ZrIrSn (P-62c), Pt_{Ir} defect (10-fold site), 1 in 12 / r²SCAN / energy of substitution: -0.5 eV
TiGeTe6 (C2/m) / GW (G0W0@r2SCAN) / computed band-gap energy: 0.7 eV
AgSnSeF (P4/nmm) / r2SCAN with spin–orbit coupling (remark: The undoped crystal's own electrons and holes change the coefficient by 10 μV/K or more up to 10¹⁸ per cm³ at 900 K, and the second set's often at heavier doping and lower temperature too. Those values hang on the gap, and on giving electrons and holes the same relaxation time. r2SCAN usually makes a gap too narrow. HSE06 gives these bands a gap of 1.60 eV) / Seebeck coefficient Sa of the undoped material at 600 K: 31 μV K⁻¹ / undoped c-axis Seebeck coefficient at 600 K: -1093 μV K⁻¹ / undoped c-axis Seebeck coefficient at 900 K: -808 μV K⁻¹
pyrite-type PtBi2 (Pa-3) / r²SCAN / ħω_p: 3.4 eV / root mean square electron velocity on the Fermi surface: 0.64 ×10⁶ m/s / sum of the spin-up and spin-down DOS at the Fermi energy: 0.28 per eV per atom / dimensionless electron–phonon coupling (EPC) strength λ: 0.23 / transport electron-phonon coupling constant: 0.22 / phonon energy ħω where cumulative λtr(ω) reaches λtr/2: 9.2 meV
MgTi2Co3 (P4/mmm) / r²SCAN / atomic volume: 13 Å^3/atom
SrTiPt2Al (I-4m2) / v2-sregTM / density of states within about 0.4 eV of the Fermi energy: 0.906 states/eV per atom
cubic vanadium nitride (100)/tetragonal Bi2OS2(001) / r2SCAN+rVV10 / closest atomic contact across the interface: 2.62 Å
Au2GeBi (R-3m) / r²SCAN / intraband plasma frequency: 8.29 eV / square root of the mean-square Fermi velocity: 12.0 ×10⁵ m/s / ρ·λ: 8.96 ×10⁻¹⁶ Ω m² / min. plasma freq.: 7.58 eV / largest intraband plasma frequency: 8.62 eV / product of bulk resistivity and mean free path (ρ0λ) along the optimal axis: 8.38 ×10⁻¹⁶ Ω m²
CaNi2In (Pmma) / r²SCAN / ρ × λ (worst axis): 15.6 ×10⁻¹⁶ Ω m²
Sc4BCl6 (Pbam) / r²SCAN / small-sphere absorption in water over the 400–700 nm range: 14 μm²/μm³ / small-sphere absorption in water over the 700–1350 nm range: 4.0 μm²/μm³
La3Rh2Cu2Si4 (Immm) / r²SCAN / E_f: -0.9 eV atom⁻¹
AgNbO(SeO3)2 (Cmcm), neutral Nb vacancy, Nb-rich / r2SCAN+rVV10 / defect formation energy (no ionic relaxation): 17.00 eV
SrCaGe (Pnma) / G0W0@r2SCAN, before the exciton / computed QP gap Eg (G₀W₀, no e–h interaction): 1.02 eV
CoNi (Pm-3m) / PET-OMat-S (machine-learned potential) / energy difference ΔE with respect to the P4/mmm phase: 150.1 meV/atom
C11H14O3S2 (P21) / r2SCAN with spin–orbit coupling / valence-band spin splitting: 0.00 meV / energy separation of the spin-split conduction bands: 1 meV
Cs3PaSn2Te6 (C2/m) / r2SCAN+rVV10 / atomic volume: 40 Å^3/atom